Computed values

Formula & Symmetry & Case & Method & Bandgap of the input band structure (HSE06 with SOC) [eV] \\
\hline
RuTeSe & P213 & - & r2SCAN's bands fitted to HSE06's (with spin-orbit coupling) & 1.09 \\
δ-Ga2O3 & - & temperature: 300, bands: hse06, carriers: electrons, doping: 19 & r2SCAN's bands fitted to HSE06's (with spin-orbit coupling) & 4.32 \\
ScCuTe2 & P3m1 & temperature: 900, bands: hse06, carriers: electrons, doping: 19 & r2SCAN's bands fitted to HSE06's (with spin-orbit coupling) & 0.62 \\
SnPtZr & F-43m & temperature: 900, bands: hse06, carriers: holes, doping: 19 & r2SCAN's bands fitted to HSE06's (with spin-orbit coupling) & 1.18 \\
TaCu2AgTe4 & P-42m & temperature: 600, bands: hse06, carriers: holes, doping: 19 & r2SCAN's bands fitted to HSE06's (with spin-orbit coupling) & 1.52 \\
ScBiO4 & P2/c & - & r2SCAN's bands fitted to HSE06's (with spin-orbit coupling) & 2.67 \\